Computed values

Calculations on PtZnRb2Cl6 (P-3m1) with GGA-PBEsol yield a unit cell volume (10 atoms) of 249.8 Å³ and a volume per atom of 24.98 Å³.
With r²SCAN, we obtain for TlInW2O8 (C2/c) a cell volume (Z = 4) of 621.1 Å³ and a volume per atom of 12.94 Å³.
Calculations on MoZrNb2O8 (Pmm2) with GGA-PBEsol yield a conventional cell volume of 122.5 Å³ and a number of formula units Z of 1.
With r²SCAN, we obtain for InHfSc3 (P2_1/m) a volume of the conventional unit cell (Z = 2) of 229.7 Å³ and a volume per atom of 22.97 Å³.
Calculations on HgPbS (P2_1/m) with r²SCANh yield a conventional cell volume of 184.5 Å³, a number of atoms in the cell of 6 and a volume per atom of 30.75 Å³.
Calculations on IrBa3O6 (C2/m) with HSE yield a volume of the unit cell (Z = 2) of 334.9 Å³.
Calculations on MoZr4 (C2/m) with GGA-PBEsol yield a cell volume of 204.9 Å³ and a number of formula units Z of 2.
Calculations on AgLaSi (I4_1md) with PET-OMAD-S (machine-learned potential) yield a conventional cell volume of 274.6 Å³ and a number of atoms in the cell of 12.